HSE06 run on hcp Cd (space group P63/mmc), at 6 GPa (remark: doubtful: the k-mesh, or the interpolation on it, may be too coarse) finished: lowest Γ-point phonon frequency excluding acoustic modes (imaginary reported as negative) = 63.72 cm⁻¹
PBEsol run on InN6Y5 (space group P2/m), +0.8% biaxial strain in the (010) plane finished: lowest Γ-point phonon frequency excluding acoustic modes (imaginary reported as negative) = 81.11 cm⁻¹
PBEsol run on Ba3PtO4 (space group I4/mmm), +1% biaxial strain in the (001) plane finished: lowest Γ-point phonon frequency excluding acoustic modes (imaginary reported as negative) = 31.80 cm⁻¹, mean electronic dielectric constant ε_∞ = 5.635, isotropically averaged refractive index n(λ → ∞) = 2.374, signed birefringence (n_ε − n_ω) = -0.238
PET-OMat-S (machine-learned potential) run on Cu2Hf (space group P6/mmm), +2.25% biaxial strain in the (0001) plane, other dimensions held finished: lowest Γ-point phonon frequency excluding acoustic modes (imaginary reported as negative) = 105.2 cm⁻¹
r2SCAN run on K2Mg2O7Si2 (space group P-31m), at 1.5 GPa finished: lowest Γ-point phonon frequency excluding acoustic modes (imaginary reported as negative) = 140.8 cm⁻¹
PET-OMat-S (machine-learned potential) run on TaZr2TiN4 (space group Pmm2) finished: lowest Γ-point phonon frequency excluding acoustic modes (imaginary reported as negative) = 72.88 cm⁻¹
r2SCAN run on Ca6S8Ti (space group Fm-3m) finished: lowest Γ-point phonon frequency excluding acoustic modes (imaginary reported as negative) = 107.9 cm⁻¹, orientation-averaged phonon thermal conductivity at room temperature = 5.688 W/m·K, orientation-averaged phonon thermal conductivity at room temperature for isotopically pure material = 5.761 W/m·K
r2SCAN run on CaO6Sb2Sn (space group R3), +0.75% shear strain between [1-100] and [0001] finished: lowest Γ-point phonon frequency excluding acoustic modes (imaginary reported as negative) = 36.10 cm⁻¹, mean electronic dielectric constant ε_∞ = 3.765, isotropically averaged refractive index n(λ → ∞) = 1.940
PBEsol run on ScZn4Al (space group F-43m) finished: lowest Γ-point phonon frequency excluding acoustic modes (imaginary reported as negative) = 72.22 cm⁻¹
PET-OMat-S (machine-learned potential) run on SrEuCu2As2 (space group P-3m1), on the lattice of SrCaCu2As2 finished: lowest Γ-point phonon frequency excluding acoustic modes (imaginary reported as negative) = 85.87 cm⁻¹
PBEsol run on L10 IrNb, -0.8% biaxial strain in the (110) plane finished: lowest Γ-point phonon frequency excluding acoustic modes (imaginary reported as negative) = 151.0 cm⁻¹
PBEsol run on O6TaYZr (space group P4_2nm), on the lattice of ScZrTaO6 finished: lowest Γ-point phonon frequency excluding acoustic modes (imaginary reported as negative) = -70.14 cm⁻¹, mean electronic dielectric constant ε_∞ = 4.973, isotropically averaged refractive index n(λ → ∞) = 2.230, signed birefringence (n_ε − n_ω) = 0.086
r2SCAN run on SnGeSi4 (space group I-4m2), +3.6% shear strain between [110] and [001] finished: lowest Γ-point phonon frequency excluding acoustic modes (imaginary reported as negative) = 86.29 cm⁻¹
r2SCAN run on Mg5S4Se (space group R3m) finished: lowest Γ-point phonon frequency excluding acoustic modes (imaginary reported as negative) = 45.23 cm⁻¹
PBEsol run on MgWMn2B4 (space group Pmmm) finished: lowest Γ-point phonon frequency excluding acoustic modes (imaginary reported as negative) = 111.1 cm⁻¹
PBEsol run on AlIn3P3Sb (space group Cm), on the lattice of Ga3AlP3Sb finished: lowest Γ-point phonon frequency excluding acoustic modes (imaginary reported as negative) = -35.69 cm⁻¹
PBEsol run on Al2CrNb3Si2 (space group P3m1) finished: lowest Γ-point phonon frequency excluding acoustic modes (imaginary reported as negative) = 104.3 cm⁻¹
PBEsol run on AlCuSe4Sn (space group I-4), +2% biaxial strain in the (001) plane, other dimensions held finished: lowest Γ-point phonon frequency excluding acoustic modes (imaginary reported as negative) = 63.76 cm⁻¹
PBEsol run on AlAsGa3Sb3 (space group P3m1), -2% uniaxial strain along [11-20] finished: lowest Γ-point phonon frequency excluding acoustic modes (imaginary reported as negative) = 35.76 cm⁻¹
PET-OMat-S (machine-learned potential) run on Ga3InP2Sb2 (space group R3m), on the lattice of InGa3As2Sb2 finished: lowest Γ-point phonon frequency excluding acoustic modes (imaginary reported as negative) = 34.91 cm⁻¹
PBEsol run on HfO6PtSr2 (space group C2/m), +1.5% biaxial strain in the (001) plane finished: lowest Γ-point phonon frequency excluding acoustic modes (imaginary reported as negative) = 49.63 cm⁻¹, mean electronic dielectric constant ε_∞ = 5.648, isotropically averaged refractive index n(λ → ∞) = 2.377
HSE06 run on CaIrLa2 (space group R3m), at 6 GPa finished: lowest Γ-point phonon frequency excluding acoustic modes (imaginary reported as negative) = 72.36 cm⁻¹
PET-OMat-S (machine-learned potential) run on HfTe (space group Pnma) finished: lowest Γ-point phonon frequency excluding acoustic modes (imaginary reported as negative) = 73.98 cm⁻¹
PBEsol run on AsInSn (space group F-43m) finished: lowest Γ-point phonon frequency excluding acoustic modes (imaginary reported as negative) = 58.01 cm⁻¹